Calculated properties

Within HSE06, monoclinic Cs$_{3}$BAs$_{2}$ (space group #15) is found to have a volume of the unit cell (Z = 4) of 962.2 Å³ and a volume per atom of 40.09 Å³.

hexagonal AlGaTa$_{6}$ (space group #187) was studied in PBEsol, where its cell volume equals 136.7 Å³ and its number of atoms in the cell equals 8.

orthorhombic Cd$_{2}$Na$_{2}$RbKTe$_{4}$ (space group #21) was studied in PBEsol, where its cell volume (20 atoms) equals 662.5 Å³ and its volume per atom equals 33.13 Å³.

WMoP₂Sb₂ (space group Cm) was studied in rSCAN, where its conventional cell volume equals 217.5 Å³ and its number of atoms in the cell equals 12.